WC gives HgZn5S6 (space group P3m1) a volume of the unit cell (12 atoms) of 242.0 Å³.
PET-OMAD-S (machine-learned potential) gives ScAgSe2 (space group P-3m1) a cell volume V (4 atoms) of 83.14 Å³.
r2SCAN meta-GGA predicts that L12 scandium trialuminide has a volume of the conventional unit cell of 68.24 Å³ and a number of atoms in the cell of 4.
GGA-PBEsol predicts that Hf2Pt3Cu3 (space group Pmmm) has a cell volume (Z = 1) of 119.8 Å³.
r2SCAN+rVV10 predicts that Ba2YGaTe5 (space group Cmc21) has a volume of the unit cell of 1274 Å³, a number of atoms in the cell of 36 and a volume per atom of 35.39 Å³.
MS-PBEl predicts that Al3AsSb2 (space group P3m1) has a unit cell volume (6 atoms) of 166.6 Å³.
SevenNet-l3i5+D3(BJ) (machine-learned potential) predicts that GeSe2 (space group C2221) has a cell volume (24 atoms) of 692.6 Å³ and a volume per atom of 28.86 Å³.
r2SCAN meta-GGA predicts that K2CuAl3F12 (space group R-3m) has a cell volume V (hexagonal axes, 54 atoms) of 711.7 Å³.
SevenNet-l3i5+D3(BJ) (machine-learned potential) gives LaGaO2S (space group P4mm) a volume of the conventional unit cell (Z = 1) of 83.51 Å³.
LDA+SOC gives Zr2WC2 (space group P4/mbm) a volume of the conventional unit cell of 124.3 Å³ and a number of atoms in the cell of 10.
GGA-PBEsol gives CdAg3 (space group Pm-3m) a unit cell volume (4 atoms) of 69.36 Å³.
PET-OMAD-S (machine-learned potential) gives PtPdSi2 (space group Pmn21) a cell volume of 117.6 Å³ and a number of atoms in the cell of 8.
r2SCAN meta-GGA gives Hf2TaAlC2 (space group P63/mmc) a unit-cell volume of 174.4 Å³, a number of formula units Z of 2 and a volume per atom of 14.53 Å³.
MACE-MPA-0 (machine-learned potential) gives CsO (space group P63/mmc) a unit cell volume (8 atoms) of 224.6 Å³.
PET-OMat-S (machine-learned potential) gives Zn4SSeTe2 (space group P3m1) a cell volume V of 205.5 Å³, a number of formula units Z of 1 and a volume per atom of 25.69 Å³.
GGA-PBEsol gives Ti2In (space group Cmcm) a unit cell volume of 214.9 Å³, a number of formula units Z of 4 and a volume per atom of 17.91 Å³.
r2SCAN+rVV10 predicts that Mg3In2AlP3Se2S (space group Pmc21) has a unit cell volume of 1161 Å³ and a number of formula units Z of 4.
PET-OMat-S (machine-learned potential) predicts that V3CN2 (space group C2/m) has a cell volume V (Z = 4) of 212.7 Å³.
SevenNet-0 (machine-learned potential) predicts that W5Mo3 (space group P2) has a cell volume (8 atoms) of 129.2 Å³ and a volume per atom of 16.15 Å³.
GGA-PBE gives ordered GaP0.125As0.875 (space group Pm) a unit cell volume of 373.6 Å³ and a number of atoms in the cell of 16.
r2SCAN meta-GGA gives SrPd3As2 (space group C2/m) a volume of the conventional unit cell of 677.9 Å³ and a number of atoms in the cell of 36.
GGA-PBE predicts that HfTiSn2O8 (space group P3m1) has a unit cell volume of 341.6 Å³, a number of formula units Z of 1 and a volume per atom of 28.47 Å³.
r2SCAN meta-GGA predicts that Ru2NbO6 (space group P42/mnm) has a unit cell volume (18 atoms) of 197.3 Å³.
PET-MAD-S 1.6 (machine-learned potential) gives NbSiAs (space group P4/nmm) a volume of the unit cell of 97.49 Å³ and a number of formula units Z of 2.
r2SCAN meta-GGA predicts that Mo3Si4C7 (space group R3m) has a cell volume V (hexagonal axes) of 477.8 Å³ and a number of formula units Z of 3.
r2SCAN+D4 gives kermesite (Sb2OS2) (space group P-1) a unit cell volume of 447.6 Å³ and a number of formula units Z of 4.
r2SCAN meta-GGA predicts that ScAl3Ti4O12 (space group R3) has a conventional cell volume (hexagonal axes) of 593.4 Å³ and a number of formula units Z of 3.
HSE06+D3 predicts that DyAsTe (space group Pnma) has a conventional cell volume of 281.9 Å³, a number of atoms in the cell of 12 and a volume per atom of 23.49 Å³.
GGA-PBEsol gives Na2ReF6 (space group P-3m1) a unit-cell volume (9 atoms) of 115.3 Å³ and a volume per atom of 12.81 Å³.
DFT-LDA predicts that rock-salt scandium bismuthide has a cell volume (8 atoms) of 202.6 Å³ and a volume per atom of 25.33 Å³.
r2SCAN meta-GGA predicts that Hf3Cu4Ge2 (space group P-62m) has a volume of the conventional unit cell of 138.0 Å³, a number of formula units Z of 1 and a volume per atom of 15.34 Å³.
MACE-MPA-0 (machine-learned potential) gives LaNi4Al2 (space group I4/mmm) a cell volume (Z = 2) of 206.0 Å³.